Computed values

C15H13N3O2 [Pc, No. 7] by r2SCAN+rVV10 => E_hull 326 meV/atom, cohesive energy (E_coh) 5.04 eV atom⁻¹, theoretical density 1.41 g/cm³
Ca2NbN3 [C2/c] by r2SCAN => E_hull 10 meV/atom, cohesive energy (E_coh) 5.57 eV atom⁻¹, theoretical density 4.35 g/cm³
Ba2LaS6U [P21/c, No. 14] by r2SCAN+rVV10 => E_hull 0.0 meV/atom, cohesive energy (E_coh) 5.54 eV atom⁻¹, theoretical density 4.88 g/cm³, ΔH_f (incl. SOC) -2.234 eV atom⁻¹
AlMnS4Sc [Imma, No. 74] by r2SCAN => E_hull 42 meV/atom, cohesive energy (E_coh) 4.76 eV atom⁻¹, theoretical density 3.04 g/cm³
Cl6MnPt [C2, No. 5] by r2SCAN+U+rVV10 => E_hull 0.0 meV/atom, theoretical density 4.03 g/cm³, ΔH_f (incl. SOC) -1.017 eV atom⁻¹
Br8In3MgNa3 [R-3m, No. 166] by r2SCAN+rVV10 => E_hull 51 meV/atom, cohesive energy (E_coh) 2.97 eV atom⁻¹, theoretical density 3.82 g/cm³
O4SrTlV [P212121, No. 19] by r2SCAN => E_hull 0.0 meV/atom, cohesive energy (E_coh) 5.43 eV atom⁻¹, theoretical density 6.08 g/cm³, ΔH_f (incl. SOC) -2.563 eV atom⁻¹
orthorhombic AgCNS by r2SCAN => E_hull 276 meV/atom, cohesive energy (E_coh) 4.34 eV atom⁻¹, theoretical density 3.41 g/cm³ [expt.: AgCNS (C2/c): density = 3.746 g/cm³]
Bi2OS2 [P4/nmm, No. 129] by r2SCAN+rVV10 => E_hull 0.0 meV/atom, cohesive energy (E_coh) 3.61 eV atom⁻¹, theoretical density 7.63 g/cm³, ΔH_f (incl. SOC) -0.640 eV atom⁻¹
Na2CeTeO6 [R-3] by r2SCAN => E_hull 21 meV/atom, cohesive energy (E_coh) 4.73 eV atom⁻¹, theoretical density 5.16 g/cm³, ΔH_f (incl. SOC) -2.180 eV atom⁻¹
Bi3Br2O4Tl [Amm2, No. 38] by r2SCAN => E_hull 9 meV/atom, cohesive energy (E_coh) 3.52 eV atom⁻¹, theoretical density 8.21 g/cm³, ΔH_f (incl. SOC) -1.077 eV atom⁻¹
AsBrCaZn [R-3m, No. 166] by r2SCAN+rVV10 => E_hull 6 meV/atom, cohesive energy (E_coh) 3.47 eV atom⁻¹, theoretical density 4.37 g/cm³